Calculated properties

We ran r2SCAN with the gap of HSE06, with independent particles on LiMg2Be8AlN8 (C2/m) and found that its highest principal refractive index n_max (λ → ∞) is 2.10 and its single-oscillator energy E_0 is 10.6 eV.